Computed values

Crystal & Symmetry & measured & Theory & Result \\
\hline
HfPdZnIn & F-43m & - & r2SCAN & energy above hull 65 meV/atom; cohesive energy 4.02 eV/atom; states at Fermi level 0.33 per eV per atom; unenhanced Sommerfeld coefficient 3.08 mJ/(mol K²); density 11.04 g/cm³; formation energy with spin-orbit coupling -0.431 eV/atom \\
tetragonal ScZr2Ru5Si2 & P4/mbm, #127 & - & r2SCAN & energy above hull 11 meV/atom; cohesive energy 6.40 eV/atom; states at Fermi level 0.32 per eV per atom; unenhanced Sommerfeld coefficient 7.6 mJ/(mol K²); density 8.41 g/cm³ \\
Ti2Ge & P63/mmc & - & r2SCAN & energy above hull 63 meV/atom; cohesive energy 5.02 eV/atom; states at Fermi level 0.08 per eV per atom; unenhanced Sommerfeld coefficient 0.60 mJ/(mol K²); density 5.96 g/cm³ \\
hexagonal YRh6Si4 & P-6m2, #187 & - & r2SCAN & energy above hull 0.0 meV/atom; cohesive energy 6.09 eV/atom; states at Fermi level 0.33 per eV per atom; unenhanced Sommerfeld coefficient 8.5 mJ/(mol K²); density 8.60 g/cm³ \\
Cs2RbP2 & C2/c & - & r2SCAN+rVV10 & energy above hull 49 meV/atom; cohesive energy 2.36 eV/atom; states at Fermi level 0.16 per eV per atom; unenhanced Sommerfeld coefficient 1.90 mJ/(mol K²); density 3.70 g/cm³ \\
cubic Eu2CdTl & Fm-3m, #225 & - & r2SCAN & energy above hull 0.0 meV/atom; cohesive energy 2.36 eV/atom; states at Fermi level 0.73 per eV per atom; unenhanced Sommerfeld coefficient 6.84 mJ/(mol K²); density 8.48 g/cm³; formation energy with spin-orbit coupling -0.508 eV/atom \\
orthorhombic Eu2Si & Pnma, #62 & - & r2SCAN & energy above hull 0.0 meV/atom; cohesive energy 3.54 eV/atom; states at Fermi level 0.26 per eV per atom; unenhanced Sommerfeld coefficient 1.86 mJ/(mol K²); density 6.29 g/cm³ \\
orthorhombic CoPdGe2 & Pmc21, #26 & - & r2SCAN & energy above hull 10 meV/atom; cohesive energy 4.40 eV/atom; states at Fermi level 0.15 per eV per atom; unenhanced Sommerfeld coefficient 1.40 mJ/(mol K²); density 8.88 g/cm³ \\
rhombohedral AuHg3Br & R-3m, #166 & - & r2SCAN+rVV10 & energy above hull 75 meV/atom; cohesive energy 1.63 eV/atom; states at Fermi level 0.16 per eV per atom; unenhanced Sommerfeld coefficient 1.90 mJ/(mol K²); density 10.51 g/cm³; formation energy with spin-orbit coupling -0.125 eV/atom \\
monoclinic Cs3Cu2MnCl8 & P21/m, #11 & - & r2SCAN+U+rVV10 & energy above hull 42 meV/atom; states at Fermi level 0.31 per eV per atom; unenhanced Sommerfeld coefficient 10.2 mJ/(mol K²); density 3.55 g/cm³ \\
orthorhombic Zr3NiPt2ZnGa2 & Amm2, #38 & - & r2SCAN & energy above hull 8 meV/atom; cohesive energy 5.36 eV/atom; states at Fermi level 0.38 per eV per atom; unenhanced Sommerfeld coefficient 8.19 mJ/(mol K²); density 10.15 g/cm³; formation energy with spin-orbit coupling -0.887 eV/atom \\
rhombohedral Ba3Pd8Au & R3m, #160 & - & r2SCAN & energy above hull 83 meV/atom; cohesive energy 4.00 eV/atom; states at Fermi level 0.62 per eV per atom; unenhanced Sommerfeld coefficient 17.5 mJ/(mol K²); density 9.82 g/cm³; formation energy with spin-orbit coupling -0.466 eV/atom \\
HfCoZn & P-62m & - & r2SCAN & energy above hull 59 meV/atom; cohesive energy 4.44 eV/atom; states at Fermi level 0.60 per eV per atom; unenhanced Sommerfeld coefficient 4.20 mJ/(mol K²); density 11.18 g/cm³; formation energy with spin-orbit coupling -0.253 eV/atom \\
rhombohedral Cu2ZnSi & R-3m, #166 & - & r2SCAN & energy above hull 124 meV/atom; cohesive energy 3.44 eV/atom; states at Fermi level 0.24 per eV per atom; unenhanced Sommerfeld coefficient 2.32 mJ/(mol K²); density 7.38 g/cm³ \\
monoclinic CrNi3Pt & C2/m, #12 & - & r2SCAN & energy above hull 104 meV/atom; cohesive energy 4.71 eV/atom; states at Fermi level 0.97 per eV per atom; unenhanced Sommerfeld coefficient 11.40 mJ/(mol K²); density 11.6 g/cm³; formation energy with spin-orbit coupling -0.085 eV/atom \\
cubic MgZn7 & Fm-3m, #225 & - & r2SCAN & energy above hull 93 meV/atom; cohesive energy 1.48 eV/atom; states at Fermi level 0.29 per eV per atom; unenhanced Sommerfeld coefficient 5.52 mJ/(mol K²); density 6.65 g/cm³ \\
hexagonal Tb2Mn3Cu9P7 & P-6, #174 & - & r2SCAN & energy above hull 0.0 meV/atom; states at Fermi level 0.08 per eV per atom; unenhanced Sommerfeld coefficient 4.0 mJ/(mol K²); density 7.10 g/cm³; net moment without 4f moments 4.83 μB per formula unit \\
orthorhombic V2Pd8Cu & Immm, #71 & - & r2SCAN & energy above hull 77 meV/atom; cohesive energy 4.34 eV/atom; states at Fermi level 0.52 per eV per atom; unenhanced Sommerfeld coefficient 13.5 mJ/(mol K²); density 10.41 g/cm³ \\
FeNiPt2 & Pmmm & FeNiPt2 (ferronickelplatinum, P4/mmm): density = 15.39 g/cm³ (calculated from X-ray cell) & r2SCAN & energy above hull 38 meV/atom; cohesive energy 5.44 eV/atom; states at Fermi level 0.72 per eV per atom; unenhanced Sommerfeld coefficient 6.80 mJ/(mol K²); density 15.48 g/cm³; formation energy with spin-orbit coupling -0.253 eV/atom \\
hexagonal LaZnSn & P63/mmc, #194 & - & r2SCAN & energy above hull 0.0 meV/atom; cohesive energy 3.66 eV/atom; states at Fermi level 0.15 per eV per atom; unenhanced Sommerfeld coefficient 1.05 mJ/(mol K²); density 6.80 g/cm³; formation energy with spin-orbit coupling -0.772 eV/atom \\
rhombohedral Ca4AuInPb2 & R-3m, #166 & - & r2SCAN & energy above hull 22 meV/atom; cohesive energy 3.17 eV/atom; states at Fermi level 0.12 per eV per atom; unenhanced Sommerfeld coefficient 2.32 mJ/(mol K²); density 6.60 g/cm³; formation energy with spin-orbit coupling -0.711 eV/atom \\
SrPdGa2 & R-3m & - & r2SCAN & energy above hull 83 meV/atom; cohesive energy 3.52 eV/atom; states at Fermi level 0.54 per eV per atom; unenhanced Sommerfeld coefficient 5.12 mJ/(mol K²); density 6.13 g/cm³ \\
trigonal RbPdTeO6 & P312, #149 & - & r2SCAN & energy above hull 85 meV/atom; cohesive energy 3.62 eV/atom; states at Fermi level 0.30 per eV per atom; unenhanced Sommerfeld coefficient 6.39 mJ/(mol K²); density 4.62 g/cm³; formation energy with spin-orbit coupling -0.926 eV/atom \\
hexagonal Mo4Fe3 & P6/mmm, #191 & - & r2SCAN & energy above hull 137 meV/atom; cohesive energy 5.08 eV/atom; states at Fermi level 0.95 per eV per atom; unenhanced Sommerfeld coefficient 15.68 mJ/(mol K²); density 9.50 g/cm³ \\
SrHf2N3 & Immm & - & r2SCAN & energy above hull 43 meV/atom; cohesive energy 6.49 eV/atom; states at Fermi level 0.27 per eV per atom; unenhanced Sommerfeld coefficient 3.84 mJ/(mol K²); density 9.21 g/cm³; formation energy with spin-orbit coupling -1.678 eV/atom \\
Mg3Hf2In3 & Pmmm & - & r2SCAN & energy above hull 5 meV/atom; cohesive energy 3.32 eV/atom; states at Fermi level 0.35 per eV per atom; unenhanced Sommerfeld coefficient 6.64 mJ/(mol K²); density 7.64 g/cm³; formation energy with spin-orbit coupling -0.189 eV/atom \\
tetragonal Hf4RuRh3 & I4/mmm, #139 & - & r2SCAN & energy above hull 60 meV/atom; cohesive energy 6.87 eV/atom; states at Fermi level 0.70 per eV per atom; unenhanced Sommerfeld coefficient 13.28 mJ/(mol K²); density 13.62 g/cm³; formation energy with spin-orbit coupling -0.873 eV/atom \\
tetragonal K2PuTa2O7 & I4/mmm, #139 & - & r2SCAN+U & energy above hull 34 meV/atom; states at Fermi level 0.30 per eV per atom; unenhanced Sommerfeld coefficient 8.4 mJ/(mol K²); density 7.66 g/cm³; states at Fermi level with spin-orbit coupling 0.30 per eV per atom \\
Ba3Ag4In2 & C2/m & - & r2SCAN & energy above hull 69 meV/atom; cohesive energy 2.83 eV/atom; states at Fermi level 0.65 per eV per atom; unenhanced Sommerfeld coefficient 13.77 mJ/(mol K²); density 6.43 g/cm³ \\
trigonal Nb2V4W3 & P-3m1, #164 & - & r2SCAN & energy above hull 70 meV/atom; cohesive energy 6.18 eV/atom; states at Fermi level 1.16 per eV per atom; unenhanced Sommerfeld coefficient 24.57 mJ/(mol K²); density 11.49 g/cm³; formation energy with spin-orbit coupling -0.013 eV/atom \\
hexagonal CaLa2Ga6 & P6/mmm, #191 & - & r2SCAN & energy above hull 11 meV/atom; cohesive energy 3.73 eV/atom; states at Fermi level 0.46 per eV per atom; unenhanced Sommerfeld coefficient 9.72 mJ/(mol K²); density 5.75 g/cm³ \\
hexagonal Te2Se & P63/mmc, #194 & - & r2SCAN+rVV10 & energy above hull 121 meV/atom; cohesive energy 2.47 eV/atom; states at Fermi level 0.09 per eV per atom; unenhanced Sommerfeld coefficient 0.63 mJ/(mol K²); density 6.51 g/cm³; formation energy with spin-orbit coupling 0.103 eV/atom \\